DFT results

r2SCAN+rVV10 run on SiTe (Cmc2_1, orthorhombic), +1.5% [001] uniaxial strain finished: a-axis lattice constant = 3.842 angstrom, cell length c = 4.126 angstrom, crystallographic density D_x = 4.447 g/cc, ⟨d_NN⟩ = 2.462 angstrom, minimum distance from Te to its nearest neighbors = 2.540 angstrom, longest center-to-vertex distance in the Te coordination polyhedron = 2.540 angstrom
HSE06+SOC run on LaScSe6Y2 (R3, rhombohedral), electrons in the conduction band finished: (S²σ/τ)_max at T = 300 K = 22 ×10¹⁰ W/(m K² s), (S²σ/τ)_max at T = 600 K = 42 ×10¹⁰ W/(m K² s), (S²σ/τ)_max at T = 900 K = 51 ×10¹⁰ W/(m K² s)
r2SCAN run on FePdV2 (P4/mmm, tetragonal) finished: plasma frequency = 4.43 eV, Fermi velocity v_F (rms) = 3.63 ×10⁵ m/s, electrical resistivity times electron MFP = 9.50 ×10⁻¹⁶ Ω m², smallest principal plasma frequency = 2.42 eV, maximum Drude plasma frequency = 5.14 eV, figure of merit ρλ along the optimal transport axis = 6.95 ×10⁻¹⁶ Ω m²
r2SCAN and r2SCAN+rVV10 run on PtSnSe4 (P2/m) finished: max. polar LO freq. = 235 1/cm
r2SCAN run on MnW3 (Fm-3m, cubic) finished: crystallographic density D_x = 16.66 g/cc, decomposition energy (negative if stable) = 166 meV per atom, cohesive energy per atom = 6.62 eV per atom, N(E_F) = 0.62 per eV per atom
r2SCAN run on AsCa2Ge3Ni4 (P4mm, tetragonal) finished: free-carrier plasma energy without interband screening = 4.76 eV, lowest principal unscreened plasma frequency = 4.70 eV, lowest plasmon energy = 16.18 eV, α_s (opaque sample) = 44 %, visible light transmittance of a 10 nm film = 42 %, hyperbolic window width = 0.00 eV
GFN1-xTB (tight binding) run on Al2As2GaP (I-4m2, tetragonal) finished: minimum optical phonon frequency ω_min at the Γ point (imaginary modes negative) = 63.79 1/cm
r2SCAN run on Bi2O4Pt (P4/ncc, tetragonal) finished: N(E_F) including spin-orbit coupling = 0.17 per eV per atom
r2SCAN run on AgGa2MgZn (Cmcm, orthorhombic) finished: bulk modulus K = 70 GPa
r2SCAN run on CrCuGa2 (P4/mmm) finished: largest sphere-integrated spin magnetic moment = 3.04 μ_B
r2SCAN+rVV10 run on PtSe (P42/mmc) finished: net spin moment = 0.0 μ_B/atom
r2SCAN+U shifted to the HSE06 gap run on CrO4Sc (C222_1, orthorhombic) finished: computed absorption edge offset above E_g = 0.12 eV, threshold energy for direct absorption of 10 per micrometer = 1.92 eV, direct optical absorption coefficient α at λ = 589 nm = 19 per μm, ideal solar cell efficiency for a 0.5 μm thick absorber with direct absorption only = 20.6 %
r2SCAN+rVV10 run on NiPS4 (C2/m, monoclinic) finished: ΔE_f = -0.3 eV per atom
HSE06 run on AgBrCl4Sn2 (C2/m, monoclinic) finished: computed band gap E_g = 3.3 eV
r2SCAN+rVV10 run on trigonal Co2AlSi2 (11-20)/hexagonal TaB2 (0001) stack finished: ideal work of separation = 4.50 J/m², shortest film–substrate distance = 2.43 angstrom, ΔΦ (film relative to the substrate) = 0.106 eV
r2SCAN+rVV10 and r2SCAN run on Ag2MgSnSe4 (I-42m) (remark: signs depend on the cell's orientation) finished: piezoelectric charge coefficient d14 = -15.8 pC/N, piezoelectric charge coefficient d36 = -11.3 pC/N
r2SCAN run on Ba12Cl5F19 (P-62m, hexagonal) (remark: signs depend on the cell's orientation) finished: piezoelectric charge coefficient d11 = 1.8 pC/N
r2SCAN+U run on AgFeO8Se2 (C2/m, monoclinic) finished: vibrational contribution to the free energy at 50 K = 69 meV per atom, vibrational contribution to the free energy at 100 K = 66 meV per atom, vibrational contribution to the free energy at 200 K = 54 meV per atom, vibrational contribution to the free energy at 298 K = 34 meV per atom, vibrational contribution to the free energy at 600 K = -62 meV per atom, vibrational contribution to the free energy at 1000 K = -244 meV per atom
vdW-DF2 run on As2Bi6In3Sb (C2/m, monoclinic) finished: electronic density of states near the Fermi level (within about 0.4 eV) = 0.705 states/eV per atom
r2SCAN+rVV10 run on I6MgPu2 (C2/m, monoclinic) finished: unsigned on-site spin magnetic moment (Pu, w/ SOC) = 5.20 μ_B, spin contribution to the total magnetic moment with SOC = 11.74 μB per formula unit
r2SCAN with HSE06 band edges run on HfAl3 on CdTe (001) (remark: this method failed its lab check) finished: n-SBH = -0.23 eV, p-SBH = 1.47 eV
HSE06 run on C6H8CdI2N4 (C2/c, monoclinic) finished: computed band gap E_g = 4.4 eV
HSE06 run on AgBa2Hg4Sb3 (P-4m2, tetragonal) finished: computed band gap E_g = 0.0 eV
r2SCAN run on Cu3Ge (Pm-3m), (211) surface finished: electron work function = 4.6 eV [experimental value: Cu3Ge (ε1, orthorhombic, Pmmn): work function = 4.47 eV (film, epitaxial on c-plane sapphire, average, calibrated against HOPG, KPFM)]
HSE06+D3(BJ) run on coronene (C24H12), under 1 GPa (remark: without LO-TO splitting) finished: highest-frequency Γ mode without LO–TO splitting = 3249 1/cm
r2SCAN+SOC run on byströmite (MgO6Sb2), electrons in the conduction band finished: thermoelectric power at 600 K and a carrier density of 1e+18 cm⁻³ = -432 uV/K, thermoelectric power at 600 K and a carrier density of 1e+19 cm⁻³ = -240 uV/K, thermoelectric power at 600 K and a carrier density of 1e+20 cm⁻³ = -85 uV/K
r2SCAN+U shifted to the HSE06 gap run on FeO6OsRb (P312, trigonal) finished: static index of refraction (electronic only) = 2.32, high-frequency relative permittivity = 5.38, index of refraction at 589 nm = 2.76, Δn (long-wavelength limit) = 0.282, double refraction for 589 nm light = 0.622, threshold energy for direct absorption of 1 per micrometer = 1.74 eV
r2SCAN run on Na4PaS8U3 (R-3m, rhombohedral) finished: mean net atomic charge of Na from Bader analysis = 0.87 e, mean net atomic charge of Pa from Bader analysis = 2.05 e, mean net atomic charge of U from Bader analysis = 1.86 e, mean net atomic charge of S from Bader analysis = -1.39 e
r2SCAN run on Fe4N12OP6 (I-43m, cubic) finished: Fe 3d orbital occupancy per atom = 6.3, occupied Fe 3d band centre relative to the VBM = -3.13 eV, P 3p orbital occupancy per atom = 1.3, occupied P 3p band centre relative to the VBM = -8.35 eV, O 2p orbital occupancy per atom = 5.2, occupied O 2p band centre relative to the VBM = -5.95 eV
r2SCAN run on Hf2Ni3Ti (Pmmn, orthorhombic) finished: computed energy gap including spin-orbit interaction = 0.00 eV
r2SCAN run on GdLu7O12 (I212121) finished: shear modulus = 72.1 GPa, elastic modulus (E) = 188 GPa, Poisson's ratio = 0.30, crystallographic density D_x = 9.26 g/cc, hydrostatic bulk modulus = 160 GPa, universal anisotropic index = 0.09
r2SCAN with HSE06 band edges run on zircon-type ScVO4 (I41/amd), Sc vacancy, in the growth that favours it most finished: formation energy at the VBM for charge state +1 = 5.17 eV, formation energy at the VBM for charge state 0 = 6.67 eV, formation energy at the VBM for charge state -1 = 7.57 eV, formation energy at the VBM for charge state -3 = 10.82 eV